r2SCAN predicts that Mg3RhAg (Cmcm) has an electrons per atom (filled shells, Rh 4d) of 9.0, a band centre from the Fermi level (filled shells, Rh 4d) of -2.00 eV, an electrons per atom (filled shells, Ag 4d) of 9.9 and a band centre from the Fermi level (filled shells, Ag 4d) of -5.58 eV. r2SCAN+U gives Na<sub>2</sub>Co(HPO<sub>3</sub>)<sub>2</sub> (P2<sub>1</sub>2<sub>1</sub>2<sub>1</sub>) an electrons per atom (filled shells, Co 3d) of 7.2, a band centre from the valence band top (filled shells, Co 3d) of -2.19 eV, an electrons per atom (filled shells, H 1s) of 1.1, a band centre from the valence band top (filled shells, H 1s) of -4.53 eV, an electrons per atom (filled shells, P 3p) of 1.5 and a band centre from the valence band top (filled shells, P 3p) of -5.80 eV. r2SCAN gives huntite-type lanthanum scandium borate an electrons per atom (filled shells, La 5d) of 1.1, a band centre from the valence band top (filled shells, La 5d) of -3.35 eV, an electrons per atom (filled shells, La 4f) of 0.2, a band centre from the valence band top (filled shells, La 4f) of -2.31 eV, an electrons per atom (filled shells, Sc 3d) of 1.1 and a band centre from the valence band top (filled shells, Sc 3d) of -3.16 eV. r2SCAN gives the Sc-Zr-Pd compound ScZrPd<sub>14</sub> (P4/mmm) an electrons per atom (filled shells, Sc 3d) of 1.6, a band centre from the Fermi level (filled shells, Sc 3d) of -2.73 eV, an electrons per atom (filled shells, Zr 4d) of 2.7, a band centre from the Fermi level (filled shells, Zr 4d) of -3.20 eV, an electrons per atom (filled shells, Pd 4d) of 9.3 and a band centre from the Fermi level (filled shells, Pd 4d) of -2.63 eV.